PW91 gives InTlSSe (space group P4/mmm, tetragonal) a unit cell volume of 104.3 Å³, a number of formula units Z of 1 and a volume per atom of 26.07 Å³.

rVV10 gives YHSe2 (space group P21/m, monoclinic) a unit cell volume of 194.8 Å³ and a number of atoms in the cell of 8.

r²SCAN predicts that NiRhH2 (space group R-3m) has a unit cell volume (hexagonal axes) of 86.40 Å³ and a number of formula units Z of 3.

r²SCAN gives Ag2PO3F (space group C2/c, monoclinic) a unit cell volume of 752.1 Å³, a number of atoms in the cell of 56 and a volume per atom of 13.43 Å³.